Computed values

Crystal  Space group  Functional  Result
Li2SrHgF8  P-1  r²SCAN  hole mass (at 13° from the normal to the ab plane) 4.2 m_e; hole mass (at 19° from a) 8.6 m_e; hole mass (at 19° from b) 36 m_e
RbTlCdBr6  P312  r2SCAN+rVV10  hole mass (in the ab plane) 3.8 m_e
Ba3DyInS6  R-3c  r2SCAN+rVV10  hole mass (in the ab plane) 1.8 m_e; hole mass (along c) 1.6 m_e
K3Ga3As4  Pnna  r2SCAN+rVV10  hole mass (along a) 0.45 m_e; hole mass (along c) 0.79 m_e; hole mass (along b) 5.5 m_e
Ba2(CN2)Cl2  C2/m  r2SCAN+rVV10  hole mass (at 2° from a) 6.2 m_e; hole mass (along b) 7.6 m_e; hole mass (at 2° from the normal to the ab plane) 40 m_e
Rb8I4Br3Cl  R-3m  r2SCAN+rVV10  hole mass (in the ab plane) 2.9 m_e; hole mass (along c) 31 m_e
Ca4GeSi  R-3m  r²SCAN  hole mass (in the ab plane) 2.4 m_e; hole mass (along c) 3.0 m_e
SrV3(BO3)4  P1  r2SCAN+U  hole mass (at 4° from [10−1]) 3.7 m_e; hole mass (at 4° from [101]) 7.2 m_e; hole mass (at 3° from the normal to the ac plane) 44 m_e
SrV2O5  Pmmn  r2SCAN+U  hole mass (along a) 2.6 m_e
Sr3CdBr6Cl2  C2/m  r2SCAN+rVV10  hole mass (at 14° from the normal to the ab plane) 2.9 m_e; hole mass (along b) 8.0 m_e; hole mass (at 14° from a) 15 m_e
Ba2LaInS5  Cmc21  r2SCAN+rVV10  hole mass (along b) 0.61 m_e; hole mass (along a) 4.6 m_e; hole mass (along c) 6.6 m_e
K2Ag2PuSe4  C2/m  r2SCAN+rVV10  hole mass (along b) 0.44 m_e; hole mass (along a) 5.7 m_e
ZnGaAlSe4  I-4  r²SCAN  hole mass (in the ab plane) 0.92 m_e; hole mass (along c) 0.93 m_e
Na4LiBiO5  C2/m  r²SCAN  hole mass (along c) 0.72 m_e; hole mass (normal to the bc plane) 29 m_e; hole mass (along b) 47 m_e
Rb2Li2PuO6  R-3m  r²SCAN  hole mass (in the ab plane) 5.2 m_e; hole mass (along c) 7.2 m_e
BiMn2O6  P-31m  r2SCAN+U  hole mass (in the ab plane) 2.2 m_e; hole mass (along c) 4.4 m_e
C4H3Cl2NS  P21/c  r2SCAN+rVV10  hole mass (at 8° from [101]) 2.3 m_e; hole mass (at 29° from a) 2.6 m_e; hole mass (along b) 45 m_e
Rb2KZrOF5  I4mm  r²SCAN  hole mass (along c) 1.4 m_e
C17H10N4O5  C2/c  r2SCAN+rVV10  hole mass (at 14° from [101]) 7.4 m_e; hole mass (along b) 19 m_e; hole mass (at 10° from [10−1]) 21 m_e
KRu(PO4)2  P-1  r²SCAN  hole mass (at 6° from the normal to the bc plane) 1.2 m_e; hole mass (at 5° from b) 3.0 m_e
C6H9NO7S  P-1  r2SCAN+rVV10  hole mass (along b) 4.3 m_e; hole mass (at 6° from the normal to the bc plane) 27 m_e
AcHgH2F8  P-1  r²SCAN  hole mass (at 9° from [110]) 3.6 m_e; hole mass (at 8° from [1−10]) 15 m_e
Ag9Ge2O8(NO3)  P1  r²SCAN  hole mass (at 13° from [111]) 3.8 m_e; hole mass (at 17° from [1−1−1]) 5.8 m_e; hole mass (at 21° from [01−1]) 20 m_e
Sr3CeTh2N6  C2/m  r²SCAN  hole mass (at 13° from a) 0.91 m_e; hole mass (along b) 1.1 m_e; hole mass (at 13° from the normal to the ab plane) 1.4 m_e